First-principles data

Formula; Symmetry; Case; lab value; Method; Remark; Result
Co1 Cr1 Rh2; #47; -; -; DFT-r2SCAN; -; "magnitude of the Co quadrupole coupling constant 13.4 MHz; position of the highest-frequency peak in the cobalt NQR spectrum 2.85 MHz; Vzz(Rh) 2.66 ×10²¹ V/m²; electric field gradient asymmetry η at the rhodium nucleus 0.37"
Ba2 O6 Sr1 Te1; #148; -; -; DFT-r2SCAN; -; "average phonon frequency of the Ba atoms 91 cm-1; average phonon frequency of the Sr atoms 173 cm-1; average phonon frequency of the Te atoms 260 cm-1; average phonon frequency of the O atoms 390 cm-1"
cassiterite (SnO2); -; biaxial ε∥ = -3.6%, (100) plane; -; rigid-ion Morse (force field); -; "strain energy 33.25 meV atom⁻¹; direction-averaged in-plane stress σip (positive for tension) -12.68 GPa"
C11H13ClN2O5S; #2; -; -; r2SCAN+rVV10 shifted to the HSE06 gap; -; "refractive index in the long-wavelength limit 1.73; high-frequency dielectric constant 2.98; refractive index at 589 nm 1.77; optical anisotropy Δn in the long-wavelength limit 0.247; birefringence (λ = 589 nm) 0.294; Abbe no. 21"
Ag1 Au5 Cd1 Pt1; #71; -; -; PET-OMAD-S (machine-learned potential); -; "vt (polycrystal) 1.297 km s⁻¹; elastic Debye temperature θD 170.9 K"
Al3 V1 Zr2; #166; -; -; DFT-PBEsol; -; "modulus of elasticity in shear 88 GPa; Young's modulus (Y) 214 GPa"
Bi1 Fe1 Mg14; #187; -; -; DFT-r2SCAN; -; net magnetic moment μ 0.18 Bohr magnetons per atom
Al1 Sr12 Zn6; #204; -; -; DFT-r2SCAN; -; "mean Bader charge on strontium atoms 1.11 e; mean Bader charge on zinc atoms -1.57 e; mean Bader charge on aluminum atoms -2.85 e"
ZnNi2TeO6; Pnnm; -; -; r2SCAN+U; -; "Néel temperature TN 65 K; mean-field ordering temperature 87 K; paramagnetic Curie temperature θp -83 K; magnon bandwidth 23 meV; maximum magnon velocity 9.5 km s⁻¹; spin-wave velocity along the slowest direction 7.0 km s⁻¹"
Ag2HgGeS4; Pna21; -; -; DFT-HSE06; -; calculated band gap Eg 1.52 eV
Co2 La1 Mn1; #166; -; -; DFT-r2SCAN; -; "width of the hyperbolic frequency range 0.00 eV; interband ε2 averaged over 800–2500 nm 32"
α-HgS; -; -; band gap 2.0 eV (hexagonal, 300 K); DFT-HSE06; -; calculated band gap Eg 2.21 eV
C5H4ClNO2; P21/c; -; -; r2SCAN+rVV10; -; "number of electrons in occupied 2p states per C atom 2.6; normalized first moment of the occupied C 2p projected density of states about the VBM -5.46 eV; number of electrons in occupied 1s states per H atom 0.6; normalized first moment of the occupied H 1s projected density of states about the VBM -7.00 eV; number of electrons in occupied 2p states per O atom 4.3; normalized first moment of the occupied O 2p projected density of states about the VBM -5.38 eV"
Fm-3m ScSe(100) on Pa-3 SrN2O6(100); -; -; -; r2SCAN+rVV10 with HSE06 band edges; this method failed a lab check: a barrier's change between two metals on one substrate; "electron Schottky barrier 0.725 eV; hole Schottky barrier 5.06 eV"
(001)-oriented Al5 P1 Ru6 surface; #71; 6.3 Å slab; -; DFT-r2SCAN; -; mean density of states in a window of roughly ±0.2 eV centred on EF 0.880 states/eV per atom
6H-SiC; P63mc; (11-20) surface; SiC (phase not stated): surface ionisation energy 6.5 eV (approximate value); r2SCAN+rVV10; -; E_vac − E_VBM 5.63 eV
(10-10)-oriented La1 N2 V1 surface; #152; 6.4 Å slab; -; HSE12s; -; net magnetic moment μ 0.43 Bohr magnetons per atom
Bi2 Ge1 O5; #36; biaxial ε∥ = +1.5%, (100) plane; -; DFT-PBEsol; -; "softest optical mode frequency at q = 0 (negative if unstable) 60.68 cm-1; mean high-frequency relative permittivity 5.391; n_avg (long-wavelength limit, mean over directions) 2.322"
LaAgOTe; P4/nmm; at 300 K; -; DFT-r2SCAN; -; "median mean free path of heat-carrying phonons 3.2 nm; median heat-carrier speed 2.0 km s⁻¹; median phonon lifetime (heat-carrying modes) 1.8 ps"
Al4 La3 Sn2; #12; -; -; DFT-r2SCAN; -; "Vzz(Sn) -6.43 ×10²¹ V/m²; electric field gradient asymmetry η at the tin nucleus 0.04"
Ca1 F12 Sb2; #2; ultrathin sheet, 1 monolayer; -; rVV10; -; cleavage energy 0.25 J/m^2
Li1 Na2 O4 V1; #31; -; -; r2SCAN+SOC; -; "spin-orbit-induced spin splitting in the valence band 0.00 meV; magnitude of the conduction-band spin splitting 0.00 meV"
Co4 Ni1 Ru2; #160; -; -; optPBE-vdW; -; net magnetic moment μ 0.82 Bohr magnetons per atom
Hf1 O8 W2; #15; element: O, hole: whole; -; r2SCAN, with a whole hole; -; "first inflection point of the O K-edge with a full core hole 530.9 eV; position of the lowest-energy peak in the oxygen K-edge X-ray absorption spectrum calculated with a full 1s core hole 531.8 eV; X-ray absorption cross section at the first maximum of the oxygen K edge in the full-core-hole approximation 0.858 Mb; position of the most intense feature in the oxygen K-edge spectrum calculated with a full 1s hole 535.3 eV"
Ca2 Ga2 Ir1; #15; -; -; DFT-r2SCAN; -; "free-carrier plasma energy without interband screening 3.18 eV; minimum unscreened ħω_p over polarizations 2.74 eV; lowest plasmon frequency 13.53 eV; plasmonic figure of merit −ε′/ε″ at 633 nm 0.43; αs (opaque sample) 43 %; luminous transmittance of a 10 nm thick film 41 %"
Ga2 S1 Se3 Zn1; #1; mercury-on-zinc substitution (HgZn), sublattice concentration 1/5; -; RS-DDH; -; "calculated widest gap in the density of states around EF 2.612 eV; calculated energy of the lowest unoccupied state relative to the highest occupied state 2.612 eV"
Hf2 O1; #58; -; -; DFT-r2SCAN; -; "R(450 nm) 40 %; R(550 nm) 43 %; R(633 nm) 45 %; R(650 nm) 45 %"
GdLiS2; R-3m; -; -; MS1; -; maximum site-projected spin moment 6.837 μB
KGaH2; Pnma; -; -; DFT-r2SCAN; -; average volume per atom 17.8 Å^3/atom
Ga0.25Al0.75N/Ga0.0625Al0.9375N heterostructure, coherently strained to (0001)-oriented Ga0.0625Al0.9375N; -; -; -; HSE06+SOC; this method failed a lab check: barrier for holes; valence band step from the second layer to the first layer 0.110 eV
Fe4 Hf1 Pd1; #216; -; -; DFT-r2SCAN; -; average volume per atom 13.7 Å^3/atom
Zr3AlC2 MAX phase; P63/mmc; -; -; DFT-r2SCAN; -; calculated band gap Eg 0.00 eV